Simulation summary

At the r2SCAN, static, by perturbation theory level, K2Nb2WO9 (space group P3m1, No. 156) shows a powder-averaged static d of 20.00 pm/V and a largest static d for like polarisations of 26.03 pm/V.

According to r2SCAN, static, by perturbation theory, RbNbO3 (space group R3m, No. 160) has a powder-averaged static d of 16.03 pm/V and a largest static d for like polarisations of 20.62 pm/V.

At the r2SCAN, static, by perturbation theory level, MgTiSb2O6 (space group R3m, No. 160) shows a powder-averaged static d of 7.72 pm/V and a largest static d for like polarisations of 9.57 pm/V.

At the r2SCAN, static, by perturbation theory level, H2Si2O3 (space group P6mm) shows a powder-averaged static d of 0.62 pm/V and a largest static d for like polarisations of 0.77 pm/V.

At the r2SCAN, static, by perturbation theory level, ZnV2O6 (space group R3, No. 146) shows a powder-averaged static d of 24.28 pm/V and a largest static d for like polarisations of 33.98 pm/V.

At the r2SCAN, static, by perturbation theory level, β-LaSc3(BO3)4 shows a powder-averaged static d of 1.61 pm/V and a largest static d for like polarisations of 2.34 pm/V.